DFT results

Calculations on cubic NaF(100)/hexagonal AlN(10-10) with r2SCAN+rVV10 with HSE06 band edges yield a ΔE_v (NaF relative to AlN) of -4.68 eV and a ΔE_c (NaF relative to AlN) of -1.49 eV. With r2SCAN+rVV10 with HSE06 band edges, we obtain for cubic GaSb(110)/rhombohedral Ba3W2O9(01-12) a ΔE_v (GaSb relative to Ba3W2O9) of 3.89 eV and a ΔE_c (GaSb relative to Ba3W2O9) of -0.417 eV. Calculations on tetragonal Cu2CdSiTe4(001)/anti-Ruddlesden-Popper Ca4P2O(001) with r2SCAN+rVV10 with HSE06 band edges yield a ΔE_v (Cu2CdSiTe4 relative to Ca4P2O) of 0.13 eV and a ΔE_c (Cu2CdSiTe4 relative to Ca4P2O) of -0.76 eV. Calculations on hexagonal CdS(11-20)/orthorhombic Sr2SnS4(100), fit 2 with r2SCAN+rVV10 with HSE06 band edges yield a ΔE_v (CdS relative to Sr2SnS4) of 0.412 eV and a ΔE_c (CdS relative to Sr2SnS4) of -0.983 eV. With r2SCAN+rVV10 with HSE06 band edges, we obtain for orthorhombic FeP2(101)/kesterite Cu2ZnSnS4(100) a ΔE_v (FeP2 relative to Cu2ZnSnS4) of 0.221 eV and a ΔE_c (FeP2 relative to Cu2ZnSnS4) of 0.506 eV. With r2SCAN+rVV10 with HSE06 band edges, we obtain for hexagonal AlN(11-20)/tetragonal SrCu2O2(100) a ΔE_v (AlN relative to SrCu2O2) of 0.0312 eV and a ΔE_c (AlN relative to SrCu2O2) of 2.58 eV. Calculations on cubic GaP(110)/cubic LaAlO3(110) with r2SCAN+rVV10 with HSE06 band edges yield a ΔE_v (GaP relative to LaAlO3) of 3.40 eV and a ΔE_c (GaP relative to LaAlO3) of 0.747 eV. Calculations on chalcopyrite MgGeAs2(110)/cubic CaO(100) with r2SCAN+rVV10 with HSE06 band edges yield a ΔE_v (MgGeAs2 relative to CaO) of 1.82 eV and a ΔE_c (MgGeAs2 relative to CaO) of -1.98 eV.